Sr6CuAg [P-31c]
functional: r²SCAN
unit cell volume (Z = 2): 736.6 Å³

C9H13NO3S2 [No. 31]
functional: r2SCAN+rVV10
volume of the unit cell (56 atoms): 513.5 Å³

Pb4CuSe4Br [P3m1]
functional: HSEsol
cell volume: 273.2 Å³
number of formula units Z: 1
volume per atom: 27.32 Å³

cubic BaSnO3 [Pm-3m]
functional: B3LYP
volume of the conventional unit cell (5 atoms): 72.40 Å³

SnGe2 [P-3m1]
functional: LAK
volume of the unit cell: 171.6 Å³
number of atoms in the cell: 6

LaScRu [No. 129]
functional: rSCAN
cell volume V (Z = 2): 140.5 Å³

B2 AgCd
functional: r²SCAN
cell volume: 37.40 Å³
number of atoms in the cell: 2

ordered Zr0.75Ti0.25O2 [No. 115]
functional: revPBE
volume of the unit cell: 137.7 Å³
number of atoms in the cell: 12